Calculated properties

At the DFT-r2SCAN level, In2O(AsO4) (P-1) shows a calculated least direct gap of 2.56 eV.
At the DFT-r2SCAN level, a MgRh4(101) slab (I4/m) (Rh termination above Rh, Rh and Rh) shows a work function of 4.71 eV.
According to DFT-r2SCAN, ZrRhGa (P63/mmc) has a mean Bader basin volume (Zr) of 13.8 Å³, a mean Bader basin volume (Rh) of 20.4 Å³ and a mean Bader basin volume (Ga) of 15.2 Å³.
At the DFT-r2SCAN level, Cu2MgSbS4 (I-42m) shows an interband ε2 (0.5 eV) of 0.82, an interband ε2 (0.75 eV) of 4.4, an interband ε2 (1 eV) of 6.2, an interband ε2 (1.25 eV) of 3.9, an interband ε2 (1.5 eV) of 3.9 and an interband ε2 (2 eV) of 2.9.